Simulation summary

compound, symmetry, method, result
MgRhGa₂, Cmcm, DFT (r2SCAN), plasma frequency 5.08 eV; rms Fermi velocity 6.72 ×10⁵ m/s; resistivity times mean free path 13.9 ×10⁻¹⁶ Ω m²; lowest plasma frequency 3.61 eV; highest plasma frequency 6.58 eV; resistivity times mean free path along best axis 9.47 ×10⁻¹⁶ Ω m²
BaCu2Sb4, Fddd, r2SCAN+rVV10, plasma frequency 2.20 eV; rms Fermi velocity 4.38 ×10⁵ m/s; resistivity times mean free path 46.8 ×10⁻¹⁶ Ω m²; lowest plasma frequency 1.99 eV; highest plasma frequency 2.37 eV; resistivity times mean free path along best axis 39.7 ×10⁻¹⁶ Ω m²
Sc4AsTe3, Cmmm, DFT (r2SCAN), plasma frequency 2.89 eV; rms Fermi velocity 3.78 ×10⁵ m/s; resistivity times mean free path 23.5 ×10⁻¹⁶ Ω m²; lowest plasma frequency 2.48 eV; highest plasma frequency 3.20 eV; resistivity times mean free path along best axis 19.8 ×10⁻¹⁶ Ω m²
MgMnCu₄, F-43m, DFT (r2SCAN), plasma frequency 5.95 eV; rms Fermi velocity 6.74 ×10⁵ m/s; resistivity times mean free path 10.3 ×10⁻¹⁶ Ω m²; spin polarisation of current 11 %